{"compound": "Sr2Cu2CoO2S2", "space_group": "I4/mmm", "system": "(103) surface, ending in half a plane of OS2 over Cu, from the bulk band edges", "method": "HSE06", "conduction band minimum below the vacuum level [eV]": 2.3}
{"compound": "Mg3S5SeZn3", "space_group": "P1", "system": "+2.4% [100] uniaxial strain", "method": "B3PW91", "calculated direct band gap [eV]": 3.925}